Within r2SCAN+rVV10, an Au (100)/CdTe (100) junction is found to have a minimum interfacial distance of 2.71 Å and an interface dipole of -0.461 eV.
Within r2SCAN with HSE06 band edges, interstitial O in LiTa3O8 (space group C2/c) is found to have a number of unpaired electrons (q = +4) of 0.00, a number of unpaired electrons (q = +3) of 1, a number of unpaired electrons (q = +2) of 0.00, a number of unpaired electrons (q = +1) of 1, a number of unpaired electrons (q = 0) of 0.00 and a number of unpaired electrons (q = -2) of 0.00.
Within r2SCAN+rVV10, CdZnSe2 (space group R3m, no. 160) is found to have a bulk modulus K of 59 GPa.
Within DFT (r2SCAN), the (1 0 -2) CsLa(SO4)2 surface (space group P21/c, no. 14) (O-terminated, with O, O and SO beneath, from the bulk band edges) is found to have an E_vac − E_CBM of 2.51 eV.